Calculated properties

PBEsol+DMFT at 600 K with a fixed double counting, paramagnetic gives the lutetium vanadium germanide LuVGe [I4/mmm] (double counting: fixed, kelvin: 600) a gap in the paramagnetic DMFT spectral function of 0.0 eV, a mass enhancement m*/m from DFT+DMFT of 1.8, a γ per formula unit (DMFT) of 18.1 mJ/(mol K²), a maximum single-axis long-lived local moment of the paramagnetic phase from DMFT of 1.1 μ_B and a maximum root-mean-square z component of the instantaneous local moment in DMFT of 2.19 μ_B.

PBEsol+DMFT at 600 K with no U on the anions, paramagnetic predicts that VMnMgTe3 [P-6c2] (double counting: following, kelvin: 600) has a gap in the paramagnetic DMFT spectral function of 0.4 eV, a maximum single-axis long-lived local moment of the paramagnetic phase from DMFT of 4.7 μ_B and a maximum root-mean-square z component of the instantaneous local moment in DMFT of 4.75 μ_B.

PBEsol+DMFT at 600 K with a fixed double counting, paramagnetic gives L12 TaCo3 [Pm-3m] (double counting: fixed, kelvin: 600) a gap in the paramagnetic DMFT spectral function of 0.0 eV, a mass enhancement m*/m from DFT+DMFT of 1.5, a γ per formula unit (DMFT) of 11.7 mJ/(mol K²), a maximum single-axis long-lived local moment of the paramagnetic phase from DMFT of 0.2 μ_B and a maximum root-mean-square z component of the instantaneous local moment in DMFT of 1.44 μ_B.

PBEsol+DMFT at 600 K, paramagnetic predicts that TiIBr2 [Cmcm] (double counting: following, kelvin: 600) has a gap in the paramagnetic DMFT spectral function of 0.3 eV, a maximum single-axis long-lived local moment of the paramagnetic phase from DMFT of 1.0 μ_B and a maximum root-mean-square z component of the instantaneous local moment in DMFT of 1.47 μ_B.

PBEsol+DMFT at 600 K with a fixed double counting, paramagnetic predicts that Mn2As [P4/nmm] (double counting: fixed, kelvin: 600) has a gap in the paramagnetic DMFT spectral function of 0.0 eV, a maximum single-axis long-lived local moment of the paramagnetic phase from DMFT of 3.7 μ_B and a maximum root-mean-square z component of the instantaneous local moment in DMFT of 3.82 μ_B.

PBEsol+DMFT at 600 K, paramagnetic predicts that the manganese iron oxide MnFeO<sub>3</sub> [Cc] (double counting: following, kelvin: 600) has a gap in the paramagnetic DMFT spectral function of 1.2 eV, a maximum single-axis long-lived local moment of the paramagnetic phase from DMFT of 4.7 μ_B and a maximum root-mean-square z component of the instantaneous local moment in DMFT of 4.74 μ_B.

PBEsol+DMFT at 600 K, paramagnetic gives Zn7Mn2O9 [P31m] (double counting: following, kelvin: 600) a gap in the paramagnetic DMFT spectral function of 1.8 eV, a maximum single-axis long-lived local moment of the paramagnetic phase from DMFT of 4.8 μ_B and a maximum root-mean-square z component of the instantaneous local moment in DMFT of 4.83 μ_B.

PBEsol+DMFT at 600 K with a fixed double counting, paramagnetic gives Co<sub>5</sub>NiPt<sub>2</sub> intermetallic [P4/mmm] (double counting: fixed, kelvin: 600) a gap in the paramagnetic DMFT spectral function of 0.0 eV, a mass enhancement m*/m from DFT+DMFT of 2.9, a γ per formula unit (DMFT) of 161.8 mJ/(mol K²), a maximum single-axis long-lived local moment of the paramagnetic phase from DMFT of 1.2 μ_B and a maximum root-mean-square z component of the instantaneous local moment in DMFT of 1.76 μ_B.

PBEsol+DMFT at 600 K, paramagnetic gives the manganese oxide Mn<sub>2</sub>O<sub>3</sub> [R-3] (double counting: following, kelvin: 600) a gap in the paramagnetic DMFT spectral function of 2.7 eV, a maximum single-axis long-lived local moment of the paramagnetic phase from DMFT of 4.8 μ_B and a maximum root-mean-square z component of the instantaneous local moment in DMFT of 4.79 μ_B. When Mn2O3 (ζ, perovskite, P-1) is measured, the band gap is 0.45 eV (direct).

PBEsol+DMFT at 600 K with a fixed double counting, paramagnetic predicts that LuCo4B [P6/mmm] (double counting: fixed, kelvin: 600) has a gap in the paramagnetic DMFT spectral function of 0.0 eV, a mass enhancement m*/m from DFT+DMFT of 2.0, a γ per formula unit (DMFT) of 51.3 mJ/(mol K²), a maximum single-axis long-lived local moment of the paramagnetic phase from DMFT of 0.9 μ_B and a maximum root-mean-square z component of the instantaneous local moment in DMFT of 1.63 μ_B.

PBEsol+DMFT at 600 K with J = 0.9 eV, paramagnetic predicts that the lithium manganese oxide Li<sub>2</sub>MnO<sub>2</sub> [Immm] (j: 0.9, double counting: following, kelvin: 600) has a gap in the paramagnetic DMFT spectral function of 0.7 eV, a maximum single-axis long-lived local moment of the paramagnetic phase from DMFT of 4.7 μ_B and a maximum root-mean-square z component of the instantaneous local moment in DMFT of 4.74 μ_B.

PBEsol+DMFT at 600 K, paramagnetic predicts that Lu<sub>2</sub>Rh<sub>2</sub>O<sub>7</sub> pyrochlore (double counting: following, kelvin: 600) has a gap in the paramagnetic DMFT spectral function of 0.0 eV, a mass enhancement m*/m from DFT+DMFT of 2.3, a γ per formula unit (DMFT) of 84.3 mJ/(mol K²), a maximum single-axis long-lived local moment of the paramagnetic phase from DMFT of 0.7 μ_B and a maximum root-mean-square z component of the instantaneous local moment in DMFT of 1.45 μ_B.